We ran r2SCAN on Co2PtNiAl4 (Amm2) (remark: another spin order may be lower) and found that its total magnetic moment per formula unit is 2.43 μB.
When Bi2MnGaO6 (No. 1) is calculated with r²SCAN+U, the total magnetic moment is 4.0 μB/formula unit.
We ran r²SCAN+U on perovskite rubidium manganese fluoride (No. 221) (remark: in its own antiferromagnetic order) and found that its magnetic moment per formula unit is 0.00 μB.
We ran r2SCAN on La2CoGaO6 (No. 148) and found that its total magnetic moment per formula unit is 0.00 μB.
When RbTaS3 (P63/mmc) is calculated with HSEsol, the total spin moment per formula unit is 0.00 μB.
When Cs3MnCl5 (I4/mcm) is calculated with HSE06 (remark: other calculations of this phase find no net moment), the magnetic moment is 5.00 μB per formula unit.
We ran r²SCAN+SOC on chromium disulfide (No. 205) and found that its net moment per formula unit is 2.04 μB.
We ran vdW-DF-cx on ReTcTe4 (No. 2) and found that its magnetic moment is 0.00 μB/formula unit.